1. cubic K₂NpO₆Pr (space group Fm3̄m, No. 225): r2SCAN shifted to the HSE06 gap E_onset (direct absorption, α = 10/μm) 4.14 eV, α_dir(589 nm) 0.00 per μm, ideal PCE at 0.5 μm absorber thickness (direct transitions only) 0.1 %
2. cubic perovskite HfO₃Sr: r2SCAN shifted to the HSE06 gap E_onset (direct absorption, α = 10/μm) 6.34 eV, α_dir(589 nm) 0.00 per μm, ideal PCE at 0.5 μm absorber thickness (direct transitions only) 0.0 %
3. cubic Cl₆NaRb₂Sc (space group Fm3̄m, No. 225): r2SCAN+rVV10 shifted to the HSE06 gap E_onset (direct absorption, α = 10/μm) 5.89 eV, α_dir(589 nm) 0.00 per μm, ideal PCE at 0.5 μm absorber thickness (direct transitions only) 0.0 %
4. cubic CaLu₂O₄ (space group Fd3̄m, No. 227): r2SCAN shifted to the HSE06 gap E_onset (direct absorption, α = 10/μm) 6.24 eV, α_dir(589 nm) 0.00 per μm, ideal PCE at 0.5 μm absorber thickness (direct transitions only) 0.0 %
5. monoclinic Br₆HgNb (space group C2/m, No. 12): r2SCAN+rVV10 shifted to the HSE06 gap E_onset (direct absorption, α = 10/μm) 2.06 eV, ideal PCE at 0.5 μm absorber thickness (direct transitions only) 19.0 %
6. cubic CeCl₆CuFr₂ (space group Fm3̄m, No. 225): r2SCAN+U shifted to the HSE06 gap E_onset (direct absorption, α = 10/μm) 4.08 eV, α_dir(589 nm) 0.00 per μm, ideal PCE at 0.5 μm absorber thickness (direct transitions only) 0.0 %
7. monoclinic AgCuF₅Na (space group C2/c, No. 15): r2SCAN shifted to the HSE06 gap E_onset (direct absorption, α = 10/μm) 1.07 eV, ideal PCE at 0.5 μm absorber thickness (direct transitions only) 30.5 %
8. cubic B₇BrCu₃O₁₃ (space group F4̄3c, No. 219): r2SCAN shifted to the HSE06 gap E_onset (direct absorption, α = 10/μm) 3.21 eV, α_dir(589 nm) 0.00 per μm, ideal PCE at 0.5 μm absorber thickness (direct transitions only) 2.4 %
9. monoclinic Cl₈InTi₂ (space group C2/m, No. 12): r2SCAN+U+rVV10 shifted to the HSE06 gap E_onset (direct absorption, α = 10/μm) 0.32 eV, α_dir(589 nm) 2.7 per μm
10. La(BH4)3 (space group Fm-3c): r2SCAN shifted to the HSE06 gap E_onset (direct absorption, α = 10/μm) 6.15 eV, α_dir(589 nm) 0.00 per μm, ideal PCE at 0.5 μm absorber thickness (direct transitions only) 0.0 %
11. Ba2ScPaO6 (space group Fm-3m): r2SCAN shifted to the HSE06 gap+SOC E_onset (direct absorption, α = 10/μm) 6.24 eV, α_dir(589 nm) 0.00 per μm, ideal PCE at 0.5 μm absorber thickness (direct transitions only) 0.0 %
12. tetragonal BaFe₂O₅Y (space group P4/mmm, No. 123): r2SCAN+U shifted to the HSE06 gap E_onset (direct absorption, α = 10/μm) 1.67 eV, ideal PCE at 0.5 μm absorber thickness (direct transitions only) 28.2 %
13. cubic Ag₄BaCu₃F₁₂ (space group Im3̄, No. 204): r2SCAN shifted to the HSE06 gap E_onset (direct absorption, α = 10/μm) 3.21 eV, α_dir(589 nm) 0.00 per μm, ideal PCE at 0.5 μm absorber thickness (direct transitions only) 3.2 %
14. Rb2PbNiCl6 (space group Fm-3m): r2SCAN+U+rVV10 shifted to the HSE06 gap E_onset (direct absorption, α = 10/μm) 3.56 eV, α_dir(589 nm) 0.00 per μm, ideal PCE at 0.5 μm absorber thickness (direct transitions only) 1.5 %
15. elpasolite F₆FeK₂Na: r2SCAN+U shifted to the HSE06 gap E_onset (direct absorption, α = 10/μm) 6.58 eV, α_dir(589 nm) 0.00 per μm, ideal PCE at 0.5 μm absorber thickness (direct transitions only) 0.0 %
16. K3SbSe3 (space group P213): r2SCAN+rVV10 shifted to the HSE06 gap E_onset (direct absorption, α = 10/μm) 3.16 eV, α_dir(589 nm) 0.00 per μm, ideal PCE at 0.5 μm absorber thickness (direct transitions only) 3.1 %